First-principles data

MgZn2P2 [C2/m] / r²SCAN / unit cell volume (Z = 2): 172.2 Å³
Ga3N2As [I-4m2] / DFT-LDA / unit cell volume: 171.7 Å³ / number of atoms in the cell: 12 / volume per atom: 14.31 Å³
InAl2NAs2 [P3m1] / GGA-PBEsol / conventional cell volume: 120.2 Å³ / number of formula units Z: 1
Be2ZnCd5S8 [C2] / HSE / cell volume: 685.3 Å³ / number of atoms in the cell: 32
BaHfP2 [R-3m] / OFR2 / unit cell volume (hexagonal axes): 286.2 Å³ / number of atoms in the cell: 12 / volume per atom: 23.85 Å³
CaLa2CoO6 [P21/c] / r²SCAN+U / volume of the unit cell: 257.4 Å³ / number of formula units Z: 2
vacancy-ordered double perovskite Cs2HfBr6 [Fm-3m] / GGA-PBEsol / cell volume V: 1252 Å³ / number of formula units Z: 4 / volume per atom: 34.79 Å³
NbAs2S2 [R3m] / r²SCAN+D3 / unit cell volume (hexagonal axes, Z = 3): 306.3 Å³
In2Ga3P4Sb [Cm] / HSEsol / unit cell volume: 468.0 Å³ / number of formula units Z: 2
PbAs2S2Te2 [R-3m] / rVV10 / unit-cell volume (hexagonal axes, Z = 3): 566.7 Å³
Li2V5F12 [R-3] / r²SCAN+rVV10 / conventional cell volume (hexagonal axes): 658.4 Å³ / number of formula units Z: 3 / volume per atom: 11.55 Å³
Sn5GeAs6 [Cm] / BEEF-vdW / cell volume V: 709.5 Å³ / number of formula units Z: 2
TiMoN2 [Pmmn] / PET-OMat-S (machine-learned potential) / volume of the conventional unit cell (Z = 2): 78.10 Å³
Na5F4Br [I4/m] / r²SCAN+D3(BJ) / volume of the conventional unit cell (20 atoms): 298.1 Å³
IrSF [P3m1] / rVV10 / unit cell volume (Z = 1): 47.52 Å³
La3Y3Bi3Te2Se [Cm] / HSE / cell volume: 758.0 Å³ / number of formula units Z: 2